Simulation summary

We ran r2SCAN+rVV10 on Sb5Sn4Te3 [Cm] (nonmagnetic calculation) and found that its volumetric mass density is 6.46 g/cm^3, its cohesive energy (E_coh) is 3.07 eV per atom and its total DOS at the Fermi energy is 0.258 per eV per atom.
We ran r2SCAN+rVV10 on α-NaMnO2 [C2/m] and found that its volumetric mass density is 4.31 g/cm^3, its signed distance to the hull of all other phases (positive above) is -65 meV/atom and its cohesive energy (E_coh) is 4.69 eV per atom. In the lab, NaMnO2 (β, Pmmn) shows a density of 4.2 g/cm³.
When AuBi10In12K4 [I-43m] is calculated with r2SCAN+rVV10, the volumetric mass density is 6.64 g/cm^3, the signed distance to the hull of all other phases (positive above) is 68 meV/atom, the cohesive energy (E_coh) is 2.55 eV per atom and the total DOS at the Fermi energy is 0.53 per eV per atom.
We ran r2SCAN+rVV10 on Cl4Mo [P2/m] and found that its volumetric mass density is 3.29 g/cm^3, its cohesive energy (E_coh) is 3.38 eV per atom and its total DOS at the Fermi energy is 0.58 per eV per atom. As measured, Cl4Mo (phase not stated) has a density of 3.2 g/cm³ and a cohesive energy of 3.37 eV per atom (heats of formation).
When Ni(OH)3 [R3c] is calculated with r2SCAN+U+rVV10, the volumetric mass density is 3.79 g/cm^3, the signed distance to the hull of all other phases (positive above) is 45 meV/atom and the total DOS at the Fermi energy is 0.08 per eV per atom.
When δ-O5V2 [C2/c] is calculated with PBE+U, the volumetric mass density is 4.06 g/cm^3. As measured, O5V2 (Pmmn) has a density of 3.36 g/cm³ (293 K).
We ran r2SCAN+D4 on demicheleite-(Br) (BiSBr) [Pnma] and found that its volumetric mass density is 6.40 g/cm^3 and its signed distance to the hull of all other phases (positive above) is -35 meV/atom. Experimentally, it has a density of 6.83 g/cm³ (298 K, X-ray).
When BeC2MgSi [P3m1] is calculated with r2SCAN, the volumetric mass density is 2.99 g/cm^3, the signed distance to the hull of all other phases (positive above) is 59 meV/atom and the cohesive energy (E_coh) is 5.23 eV per atom.
When AgF3Mn [Pnma] is calculated with r2SCAN, the volumetric mass density is 5.44 g/cm^3, the signed distance to the hull of all other phases (positive above) is 67 meV/atom and the cohesive energy (E_coh) is 3.95 eV per atom.
We ran r2SCAN on Ac2AgIn [Fm-3m] and found that its volumetric mass density is 8.46 g/cm^3, its signed distance to the hull of all other phases (positive above) is 24 meV/atom, its cohesive energy (E_coh) is 3.50 eV per atom and its total DOS at the Fermi energy is 0.61 per eV per atom.
We ran r2SCAN+rVV10 on Lu2Te4Yb [C2/m] and found that its volumetric mass density is 7.46 g/cm^3, its signed distance to the hull of all other phases (positive above) is 18 meV/atom, its cohesive energy (E_coh) is 4.68 eV per atom and its total DOS at the Fermi energy is 0.24 per eV per atom.
When Ga2S2Se [Imm2] is calculated with r2SCAN+D4, the volumetric mass density is 4.18 g/cm^3.
We ran r2SCAN on CsO3V [Pbcm] and found that its volumetric mass density is 3.97 g/cm^3, its signed distance to the hull of all other phases (positive above) is -24 meV/atom and its cohesive energy (E_coh) is 5.33 eV per atom.
When Al2Mo [P6222] is calculated with r2SCAN, the volumetric mass density is 5.46 g/cm^3, the signed distance to the hull of all other phases (positive above) is 186 meV/atom, the cohesive energy (E_coh) is 4.44 eV per atom and the total DOS at the Fermi energy is 0.64 per eV per atom.
When MnTe [Cm] is calculated with r2SCAN, the volumetric mass density is 5.26 g/cm^3 and the cohesive energy (E_coh) is 3.27 eV per atom. When MnTe (P63/mmc) is measured, the cohesive energy is 585 kJ/mol, or 3.03 eV per atom (heats of formation). When MnTe (hexagonal, P63/mmc) is measured, the density is 6 g/cm³ (298 K).
When CaSnO3 [Pnma] is calculated with r2SCAN, the volumetric mass density is 5.55 g/cm^3, the signed distance to the hull of all other phases (positive above) is -24 meV/atom and the cohesive energy (E_coh) is 5.27 eV per atom. When it is measured, the density is 5.572 g/cm³ (perovskite type, X-ray cell volume).